Computed values

Compound  Space group  Theory  Remark  Result
ordered In0.75Al0.25As0.25Sb0.75  Cm, no. 8  PBE0  -  calculated bandgap energy 0.91 eV
LaYRh4Si4  P4/mmm  r2SCAN  metallic, and in good metals electrons carry most of the heat  B/G 1.62; longitudinal sound velocity 5.92 km/s; speed of sound (transverse waves) 3.45 km/s; average sound velocity 3.82 km/s; TD 443 K; lower limit of lattice thermal conductivity 1.1 W/m-K
CaZnAs  C2/m  r2SCAN  -  formation energy -0.86 eV per atom
InB4Sb5  Imm2, no. 44  SevenNet-0 (machine-learned potential)  -  lowest ω_opt(Γ) (< 0 if imaginary) 42.73 1/cm